First-principles data

Compound  Symmetry  Method  Remark  Result
EuGeNi  P21/c  r2SCAN  -  net spin moment 2.3 μ_B/atom
AlLiZn2  Fm-3m  PET-OMAD, harmonic (on a structure that the potential relaxed and DFT didn't)  -  lowest Γ-point optical phonon frequency from a machine-learned potential (negative if imaginary) 117 cm-1; ω_max(Γ) (MLIP, no LO-TO splitting) 339 cm-1; lowest vibrational wavenumber among modes that double the unit cell (machine-learned force field, negative when imaginary) -41 cm-1; largest imaginary phonon frequency from a machine-learning potential (given as negative, 0 if none) -41 cm-1; maximum phonon frequency (machine-learning potential) 352 cm-1
Ba2BiInO6  Fm-3m  r2SCAN  -  calculated density 7.61 g/cm3; formation energy ΔEcp relative to the most competing phases -29 meV atom⁻¹; atomisation energy per atom 4.72 eV per atom
ordered Ga0.5Al0.5P  P-4m2  LDA+SOC  doubtful  effective mass of electrons 0.42 m_e